DFT results

Calculations on ScPdGa4 (Cmcm) with r²SCAN yield a Sc 3d partial density of states at the Fermi level per eV per Sc atom of 0.53, a Pd 4d partial density of states at the Fermi level per eV per Pd atom of 0.12, a Ga 4s partial density of states at the Fermi level per eV per Ga atom of 0.039 and a Ga 4p partial density of states at the Fermi level per eV per Ga atom of 0.16. Calculations on Ti3Ga (Pmmn) with r²SCAN yield a Ti 3d partial density of states at the Fermi level per eV per Ti atom of 0.79, a Ga 4s partial density of states at the Fermi level per eV per Ga atom of 0.007 and a Ga 4p partial density of states at the Fermi level per eV per Ga atom of 0.15.